Task: estimate the r2SCAN+rVV10 result for Li2CaThTe4 in P2/m.
Answer: quadrupole coupling size (Th) 861 MHz and highest NQR line (Th) 253 MHz

Q: What does r2SCAN+rVV10 give for orthorhombic vanadium monoboride (001) deposited on L12 ScRh3(100)?
A: The work of separation is 5.52 J/m², the shortest distance across is 2.05 Å and the contact potential is -0.90 eV.

Q: What does r2SCAN give for MgNiIrSn in F-43m?
A: The unscreened plasma energy of free electrons is 6.00 eV, the lowest plasmon is 17.70 eV, the plasmonic quality −ε1/ε2 at 633 nm is 0.05, the sunlight absorbed by an opaque piece is 40 %, the daylight through a 10 nm film is 35 % and the mean interband ε2 from 800 to 2500 nm is 17.

Q: What does r2SCAN give for Cu2YGeSi in I4mm, no. 107?
A: The field gradient Vzz (Y) is 1.43 ×10²¹ V/m², the field gradient's asymmetry (Y) is 0.00, the field gradient Vzz (Cu) is -1.08 ×10²¹ V/m², the field gradient's asymmetry (Cu) is 0.06, the quadrupole coupling size (Cu) is 5.73 MHz and the highest NQR line (Cu) is 2.87 MHz.

Q: What does r2SCAN+rVV10 give for ThIn2BaBr8 in Pmmm, no. 47?
A: The electrons per atom (filled shells, Ba 5p) is 6.0, the band centre from the valence band top (filled shells, Ba 5p) is -12.55 eV, the electrons per atom (filled shells, In 5s) is 1.9, the band centre from the valence band top (filled shells, In 5s) is -2.36 eV, the electrons per atom (filled shells, In 5p) is 0.8 and the electrons per atom (filled shells, Th 6d) is 2.0.

Task: estimate the r2SCAN result for Al2GaCu8 in C2/m, no. 12.
Answer: nearest neighbours (Cu–Al) 2.50 Å, nearest neighbours (Cu–Cu) 2.53 Å and nearest neighbours (Cu–Ga) 2.54 Å

Q: What does r2SCAN give for strontium hydride bromide in P4/nmm, no. 129 (remark: without LO-TO splitting)?
A: The highest zone-center phonon frequency is 927 cm⁻¹.

Task: estimate the r2SCAN+rVV10 result for BiNaGe2Cl8 in P-1, no. 2.
Answer: hole mass (at 23° from [11−1]) 0.88 m_e, hole mass (at 16° from [011]) 1.0 m_e and hole mass (at 19° from [1−10]) 3.0 m_e